Simulation summary

DFT (r2SCAN) predicts that BaMg4Ge3 (P4/mmm) has a sunlight absorbed by an opaque piece of 54 %, a daylight through a 10 nm film of 19 %, a width of hyperbolic range of 0.00 eV and a mean interband ε2 from 800 to 2500 nm of 5.2.
r2SCAN+rVV10 predicts that BiHfCa (P4/nmm) has a volume of 27.0 Å³ per atom.
DFT (r2SCAN) gives Zn8LaCa3 (P3m1) a calculated band gap of 0.00 eV.
DFT (PBEsol) gives TaTiN (P4/mmm) a density of states within about 0.2 eV of the Fermi level of 0.365 states/eV per atom, a mean Fermi velocity of 3.781 10⁵ m/s, a Drude plasma energy (mean over directions) of 4.298 eV, a Drude plasma energy (in the basal plane) of 4.470 eV, a Drude plasma energy (along c) of 3.932 eV and a resistivity times mean free path, ρλ (mean over directions) of 13.19 10⁻¹⁶ Ω m².
r2SCAN+rVV10 predicts that Mn2NiTe6 (P-31m) has a resistivity times mean free path along worst axis of 24.8 ×10⁻¹⁶ Ω m² and a spin polarisation of current of 54 %.
r2SCAN+U predicts that ScCoAg2F7 (Imma) has a mean spins with what they induce (Co) of 3 μB.
hybrid DFT (HSE06) predicts that PuLiK2Cl6 (P2_1/c) has a calculated least direct gap of 3.68 eV.
DFT (r2SCAN) predicts that BiNbO4 (C2/c) has a density of 6.53 g/cm³. In the lab, BiNbO4 (phase not stated) shows a density of 7.297 g/cm³ (from XRD lattice parameters).
r2SCAN+rVV10 predicts that PdSe2Cl2 (C2/m) has a layer thickness between outermost nuclei of 4.34 Å, a layer spacing in the crystal of 6.51 Å and a shortest contact between layers of 3.50 Å.
PBE0 predicts that Fe on Ga's site next to Si on Ga's site in β-Ga2O3 (C2/m) has a transition level above valence band (+2/+1) of 0.77 eV and a transition level above valence band (+1/0) of 3.74 eV.
hybrid DFT (HSE06) gives the Zn2Pb3S5(010) surface (C2/m) (film 8.2 angstroms in thickness) a mean distance to the nearest neighbour of 2.426 Å, a distance between the film's outermost nuclei of 7.364 Å and a shortest distance between two atoms of 2.230 Å.
DFT (r2SCAN) gives InPdY (P-62m) a highest phonon energy of 23 meV.
r2SCAN+rVV10 predicts that CuBr(110) (F-43m) on a Ga2AsP(112) (P-4m2) [zincblende (110)] substrate, coincidence cell 2 has a work of separation of 1.02 J/m², a shortest distance across of 2.17 Å and an interface dipole of 0.03 eV.
hybrid DFT (HSE06) predicts that CdZrCu4 (F-43m) has a lowest optical phonon at the zone centre (negative if imaginary) of 109.5 cm⁻¹.
DFT (r2SCAN) predicts that Pd5B2 (C2/c) has a phonon energy below which half of the resistivity at 77 K lies of 11 meV.
DFT (r2SCAN) predicts that B2 RuSc has a root mean square Fermi speed of 0.71 ×10⁶ m/s, a coupling weighted logarithmic mean phonon energy of 18 meV, a coupling weighted root mean square phonon energy of 20 meV, a lambda times mean square phonon energy of 150 meV², a phonon energy below which half of lambda lies of 17 meV and a highest phonon energy of 38 meV.
HSE06 + spin-orbit coupling gives the interface of AlxGa1−xP (x = 0.1875) with AlAs1−xPx (x = 0.4375) on GaAs0.375P0.625(001) an electron barrier from the first layer into the second of -0.282 eV, a hole barrier from the first layer into the second of 0.166 eV, a calculated first layer's gap of 2.058 eV and a calculated second layer's gap of 1.942 eV.
HSE06@PBE predicts that a freestanding sheet of AlSe has a calculated band gap of 2.69 eV.
DFT (r2SCAN) predicts that Hf3CuBi (C2/m) has a permittivity at 633 nm (ε1) of 1.7 and a permittivity at 633 nm (ε2) of 20.
HSE06 + spin-orbit coupling predicts that n-type conduction in MoLa2O6 (I-42m) has a Seebeck coefficient at 900 K (doping 1e+18 per cm³) of -842 μV/K, a Seebeck coefficient at 900 K (doping 1e+19 per cm³) of -643 μV/K, a Seebeck coefficient at 900 K (doping 1e+20 per cm³) of -445 μV/K and a Seebeck coefficient at 900 K (doping 1e+21 per cm³) of -245 μV/K.
DFT (r2SCAN) predicts that Na4MgH6 (Cc) has a mean electron mass of 1.40 electron masses.
DFT (r2SCAN) gives CoAuAl2 (P4/mmm) a resistivity times mean free path along worst axis of 35.3 ×10⁻¹⁶ Ω m².
hybrid DFT (HSE06) predicts that a vanadium atom occupying a Be lattice site in chalcopyrite BeSiN2 has a transition level above valence band (0/-1) of 4.86 eV and a transition level below conduction band (0/-1) of 0.01 eV.
DFT (r2SCAN) predicts that Rh2MnSr2 (Immm) (remark: metallic, and in good metals electrons carry most of the heat) has a bulk over shear modulus of 2.36, a longitudinal sound speed of 3.96 km/s, a transverse sound speed of 2.06 km/s, a mean sound speed of 2.30 km/s, a Debye temperature of 241 K and a minimum lattice thermal conductivity of 0.55 W/(m K).
DFT (r2SCAN) gives Rb3TbHo2O6 (C2/m) an energy of formation of -2.98 eV per atom.
PET-OMAD-S (machine-learned potential) gives AuBa2Si (R3m) a lowest optical phonon at the zone centre (negative if imaginary) of 57.54 cm⁻¹.
DFT (r2SCAN) predicts that Ti2Pd5Pt (Pbam) has a mean Bader charge (Ti) of 1.61 e, a mean Bader charge (Pd) of -0.47 e and a mean Bader charge (Pt) of -0.86 e.
DFT (PBEsol) gives Zn11Mn3 (Immm) (-1% (001) biaxial strain) a net moment of 0.57 μB per atom.
HSE06 + spin-orbit coupling predicts that the interface of InxAl1−xN (x = 0.375) with InxAl1−xN (x = 0.25) on In0.375Al0.625N(0001) has an electron barrier from the first layer into the second of 0.441 eV, a calculated first layer's gap of 2.849 eV and a calculated second layer's gap of 3.484 eV.
r2SCAN + spin-orbit coupling predicts that In4CdAs4S (R3m) (remark: The undoped crystal's own electrons and holes change the coefficient by 10 μV/K or more up to 10¹⁸ per cm³ at 300 K, up to 10¹⁹ at 600 K and up to 10²⁰ at 900 K, and the second set's often at heavier doping and lower temperature too. Those values, of which some even have their sign reversed, hang on the gap, and on giving electrons and holes the same relaxation time. r2SCAN usually makes a gap too narrow. HSE06 gives these bands a gap of 0.39 eV) has a undoped conductivity over relaxation time (a, 300 K) of 0.14 ×10¹⁸ per Ω m s, a undoped conductivity over relaxation time (a, 600 K) of 0.70 ×10¹⁸ per Ω m s, a undoped conductivity over relaxation time (a, 900 K) of 1.5 ×10¹⁸ per Ω m s, a undoped conductivity over relaxation time (c, 600 K) of 0.42 ×10¹⁸ per Ω m s and a undoped conductivity over relaxation time (c, 900 K) of 0.99 ×10¹⁸ per Ω m s.
r2SCAN+U predicts that Li5FeO4 (Pbca) has an energy above hull of 0.0 meV/atom and a density of 2.69 g/cm³.
DFT (r2SCAN) predicts that RuBa2TlO6 (C2/m) has an electron density of states mass of 0.33 m_e, an effective density of conduction states at 300 K of 4.9e+18 per cm³, a distance to the next conduction band of its spin of 0.18 eV, a hole mass of 4.3 m_e, a hole density of states mass of 5.4 m_e and an effective density of valence states at 300 K of 3.1e+20 per cm³.